With PBEsol, we obtain for KI (space group Fm-3m) (at 4 GPa) a heat capacity at 300 K under constant pressure of 49.56 J/(mol K) and a 298.15 K entropy of 92.76 J/(mol K). As measured, KI (Fm-3m) at ambient pressure has a heat capacity of 52.9 J/(mol K) (298 K) and a standard entropy of 106.32 J/(mol K) (298.15 K).

Calculations on elemental sodium (Na) (space group C2/m) with PBEsol yield a heat capacity at 300 K under constant pressure of 26.07 J/(mol K) and a 298.15 K entropy of 47.36 J/(mol K). In the lab, Na (Im-3m) shows a heat capacity of 28.3 J/(mol K) (298 K) and a standard entropy of 51.21 J/(mol K) (298 K).